First-principles data

Crystal	Space group	Method	me* (∥ ab) [m_0]	Electron mass parallel to the c-axis [m_0]
CsGdPo2	R-3m, No. 166	r2SCAN+rVV10	0.54	0.83